Simulation summary

Calculations on GaNaSi2O6 in No. 15 (at 300 K) with r2SCAN yield a third-order force as a percentage of the second-order force for classical thermal displacements of 13, a percent 4-phonon contribution to τ⁻¹ of heat-carrying phonons of 10 and a wave-like tunneling share of κ_L in percent of 8.
With r2SCAN, we obtain for ZnK2Si2O6 in No. 20 (at 300 K) a third-order force as a percentage of the second-order force for classical thermal displacements of 15, a percent 4-phonon contribution to τ⁻¹ of heat-carrying phonons of 22 and a wave-like tunneling share of κ_L in percent of 26.
Calculations on Ir7Ta in No. 225 (at 300 K) with r2SCAN yield a third-order force as a percentage of the second-order force for classical thermal displacements of 14 and a percent 4-phonon contribution to τ⁻¹ of heat-carrying phonons of 29.
With r2SCAN, we obtain for ErOF in R-3m (at 300 K) a third-order force as a percentage of the second-order force for classical thermal displacements of 15, a percent 4-phonon contribution to τ⁻¹ of heat-carrying phonons of 5 and a wave-like tunneling share of κ_L in percent of 5.
Calculations on Pt2CsSe3 in No. 166 (at 300 K) with r2SCAN+rVV10 yield a third-order force as a percentage of the second-order force for classical thermal displacements of 17, a percent 4-phonon contribution to τ⁻¹ of heat-carrying phonons of 11 and a wave-like tunneling share of κ_L in percent of 4.
Calculations on alpha-MoZnO4 (at 300 K) with r2SCAN yield a third-order force as a percentage of the second-order force for classical thermal displacements of 14.
Calculations on CrCuTeO6 in No. 102 (at 600 K) with r2SCAN yield a third-order force as a percentage of the second-order force for classical thermal displacements of 22, a percent 4-phonon contribution to τ⁻¹ of heat-carrying phonons of 11 and a wave-like tunneling share of κ_L in percent of 10.
Calculations on Ga2SrS4 in No. 70 (at 600 K) with r2SCAN yield a third-order force as a percentage of the second-order force for classical thermal displacements of 24, a percent 4-phonon contribution to τ⁻¹ of heat-carrying phonons of 9 and a wave-like tunneling share of κ_L in percent of 21.
Calculations on Ni2MgO4 in No. 141 (at 600 K) with r2SCAN+U yield a third-order force as a percentage of the second-order force for classical thermal displacements of 22, a percent 4-phonon contribution to τ⁻¹ of heat-carrying phonons of 5 and a wave-like tunneling share of κ_L in percent of 7.
Calculations on K2CaC2O6 in No. 166 (at 300 K) with r2SCAN yield a third-order force as a percentage of the second-order force for classical thermal displacements of 14.
With r2SCAN, we obtain for TiZnN2 in No. 33 (at 300 K) a third-order force as a percentage of the second-order force for classical thermal displacements of 16, a percent 4-phonon contribution to τ⁻¹ of heat-carrying phonons of 4 and a wave-like tunneling share of κ_L in percent of 1.
Calculations on NaSr4B3N6 in Im-3m (at 300 K) with r2SCAN yield a third-order force as a percentage of the second-order force for classical thermal displacements of 17, a percent 4-phonon contribution to τ⁻¹ of heat-carrying phonons of 12 and a wave-like tunneling share of κ_L in percent of 8.